Simulation summary

AuGaGeO5 (space group P-1) by r2SCAN → unit cell volume 190.9 Å³, number of atoms in the cell 16
Nb2IrCo5 (space group #38) by PBEsol → conventional cell volume 194.5 Å³, number of atoms in the cell 16, volume per atom 12.16 Å³
CrMnRuSb (space group #216) by r2SCAN → unit cell volume 245.0 Å³, number of formula units Z 4, volume per atom 15.31 Å³
Zr3V5N4 (space group Pmm2) by PBE → unit cell volume (Z = 1) 148.1 Å³, volume per atom 12.34 Å³